Crystal	Space group	Method	Result
ZrNbCr	#74	r2SCAN	mean Bader charge (Zr) 1.16 e; mean Bader charge (Nb) -0.58 e; mean Bader charge (Cr) -0.58 e
Sr₅PbS₆	#12	r2SCAN+rVV10	mean Bader charge (Sr) 1.52 e; mean Bader charge (Pb) 1.04 e; mean Bader charge (S) -1.44 e
Rb2MnBr4	I4/mmm	r2SCAN+U+rVV10	mean Bader charge (Rb) 0.86 e; mean Bader charge (Mn) 1.36 e; mean Bader charge (Br) -0.77 e
Cd₂ZnTe₃	#9	r2SCAN+rVV10	mean Bader charge (Cd) 0.60 e; mean Bader charge (Zn) 0.61 e; mean Bader charge (Te) -0.60 e
TiCu₅In₂	#123	r2SCAN	mean Bader charge (Ti) 1.29 e; mean Bader charge (Cu) -0.30 e; mean Bader charge (In) 0.11 e
bismuth oxyselenide	#139	r2SCAN	mean Bader charge (Bi) 1.77 e; mean Bader charge (O) -1.24 e; mean Bader charge (Se) -1.05 e
PdPtCuIn	#216	r2SCAN	mean Bader charge (Pd) -0.34 e; mean Bader charge (Pt) -0.83 e; mean Bader charge (Cu) 0.28 e; mean Bader charge (In) 0.89 e
Sr₂CaAl₉	#166	r2SCAN	mean Bader charge (Sr) 1.19 e; mean Bader charge (Ca) 1.35 e; mean Bader charge (Al) -0.42 e
Cs₂LaCu₃F₁₂	#166	r2SCAN	mean Bader charge (Cs) 0.94 e; mean Bader charge (La) 2.41 e; mean Bader charge (Cu) 1.56 e; mean Bader charge (F) -0.75 e
Mg4PdAg2Au	R-3m	r2SCAN	mean Bader charge (Mg) 1.58 e; mean Bader charge (Pd) -1.85 e; mean Bader charge (Ag) -1.21 e; mean Bader charge (Au) -2.05 e
Y₃Mg₃PtGa₂	#189	r2SCAN	mean Bader charge (Y) 1.56 e; mean Bader charge (Mg) 1.41 e; mean Bader charge (Pt) -3.69 e; mean Bader charge (Ga) -2.60 e
Ti₆Co₅Rh	#71	r2SCAN	mean Bader charge (Ti) 1.34 e; mean Bader charge (Co) -1.24 e; mean Bader charge (Rh) -1.83 e
Ag₂Co₂F₇	#141	r2SCAN+U	mean Bader charge (Ag) 0.94 e; mean Bader charge (Co) 1.70 e; mean Bader charge (F) -0.75 e
Fe₂Mo₃O₈	#36	r2SCAN+U	mean Bader charge (Fe) 1.51 e; mean Bader charge (Mo) 2.15 e; mean Bader charge (O) -1.18 e
TmHBrCl	#186	r2SCAN+rVV10	mean Bader charge (Tm) 1.99 e; mean Bader charge (H) -0.62 e; mean Bader charge (Br) -0.65 e; mean Bader charge (Cl) -0.72 e
K₆CoSe₄	#186	r2SCAN+rVV10	mean Bader charge (K) 0.78 e; mean Bader charge (Co) 0.76 e; mean Bader charge (Se) -1.36 e